Mg<sub>8</sub>MnIn<sub>7</sub>F<sub>40</sub> in C2 by DFT-r2SCAN => conventional cell volume (112 atoms) 1449 Å³
Be7SiN6 in P42/nnm by DFT-r2SCAN => conventional cell volume (28 atoms) 198.8 Å³
GeSi3C3Sn in Cm by DFT-PBEsol => conventional cell volume (16 atoms) 221.3 Å³
MoSe<sub>3</sub> in Pnma by DFT (LDA) (remark: doubtful: it relaxed to a cell whose proportions differ from the given one's by over 8%) => conventional cell volume (16 atoms) 385.2 Å³